First-principles data

Cr(110) on Li-ended LiAlO2(101) (γ-LiAlO2 structure) by r²SCAN+rVV10 → spacing 1.61 Å
Co2PdTa2 (space group P4/mbm, tetragonal) by DFT (r2SCAN) → electrons per atom (filled shells, Ta 5d) 4.0, band centre from the Fermi level (filled shells, Ta 5d) -3.01 eV, electrons per atom (filled shells, Co 3d) 7.9, band centre from the Fermi level (filled shells, Co 3d) -2.31 eV, electrons per atom (filled shells, Pd 4d) 9.2, band centre from the Fermi level (filled shells, Pd 4d) -3.64 eV
Mn2MoO6 (space group P4_2/mnm, tetragonal) by r²SCAN+U → bulk over shear modulus 2.54, longitudinal sound speed 7.28 km/s, transverse sound speed 3.70 km/s, mean sound speed 4.15 km/s, Debye temperature 567 K, minimum lattice thermal conductivity 1.7 W/(m K)
As2Ru2Sr (101) surface (space group I4/mmm, tetragonal), outermost layer As, subsurface Ru by DFT (r2SCAN) → tensile surface stress averaged over directions 1.3 N/m
cubic O3PbTi (100) surface by r²SCAN+rVV10 → surface energy 1.04 J/m²
Mg2O5W (space group Cmcm, orthorhombic), hole transport by r²SCAN + SOC → Seebeck coefficient at 300 K (doping 1e+18 per cm³) 597 μV/K, Seebeck coefficient at 300 K (doping 1e+19 per cm³) 400 μV/K, Seebeck coefficient at 300 K (doping 1e+20 per cm³) 212 μV/K, Seebeck coefficient at 300 K (doping 1e+21 per cm³) 76 μV/K
ZnTiN2 (space group Pmc21) by DFT (r2SCAN) → formation energy -1.06 eV per atom
AlB2GaInN5 (space group Cm, monoclinic) by DFT (r2SCAN) → theoretical smallest direct gap 2.384 eV